Simulation summary

1. tetragonal Bi₂Pd: r2SCAN+rVV10 partial DOS of Pd 4d states at EF per eV and Pd atom 0.24, partial DOS of Bi 6s states at EF per eV and Bi atom 0.032, partial DOS of Bi 6p states at EF per eV and Bi atom 0.44
2. indium plutonium bromide (InPuBr₅) (P1̄): r2SCAN+rVV10 ΔEf -1.3 eV atom⁻¹
3. vanadyl molybdate (VMoO₅) (P4/n), at 600 K: r2SCAN+U+rVV10 phonon thermal conductivity 3.0 W/mK, isotopically pure lattice thermal conductivity 3.1 W/mK, κL at 100 nm grain size 2.6 W/mK, lattice thermal diffusivity 1.0 mm²/s, constant-volume heat capacity 2.94 MJ/(m³ K), anharmonic linewidth/frequency (heat-capacity-weighted, %) 4.0
4. ordered Hg₀.₅Cd₀.₅Se₂C₂N₂ (I4̄): DFT (r2SCAN) B0 8 GPa
5. bismuth molybdenum oxide (Bi₂MoO₆) (Aea2), Pd_{Bi} center: the study of a defect (r2SCAN, along one configuration coordinate) defect luminescence FWHM at 300 K 0.60 eV, Huang-Rhys factor of the defect 11.1
6. barium palladium copper antimonide (Ba₂PdCu₃Sb₄) (P4̄m2): DFT (r2SCAN) DOS at EF with SOC 0.38 per eV per atom
7. intermetallic BaSr₂CaPt (P4/mmm): DFT (r2SCAN) width of the hyperbolic frequency range 0.00 eV, ⟨ε2^inter⟩ (800–2500 nm) 26
8. calcium orthoborate (Ca₃(BO₃)₂) (P1̄): DFT (r2SCAN) me* (DOS) 0.70 m_0, electron effective density of states (Nc) at 300 K 1.5e+19 cm⁻³, energy separation between the two lowest conduction bands 1.01 eV, hole effective mass 1.9 m_0, density of states effective mass of holes 2.6 m_0, Nv at 300 K 1e+20 cm⁻³
9. Ba₄In₂S₅Se₂ (P4/mbm), at 300 K: r2SCAN+rVV10 median free path of the heat carriers 24 nm, v_median of heat-carrying phonons 1.9 km/s, median lifetime of heat-carrying phonons 12 ps
10. intermetallic Hf₄Fe₃Cu (P4/mmm): DFT (r2SCAN) bare plasma frequency ωpl 3.63 eV, Fermi velocity vF (rms) 3.85 ×10⁵ m/s, product of resistivity and mean free path 15.8 ×10⁻¹⁶ Ω m², lowest plasma frequency ωp 2.63 eV, maximum plasma energy ħω_p 4.04 eV, resistivity scaling figure of merit ρλ for the best axis 12.9 ×10⁻¹⁶ Ω m²
11. tantalum nickel telluride (TaNiTe₂) (Pmna): r2SCAN+rVV10 ΔEf -0.4 eV atom⁻¹
12. C12H8AgN3O3S (P-1): r2SCAN+rVV10 ΔEf 0.0 eV atom⁻¹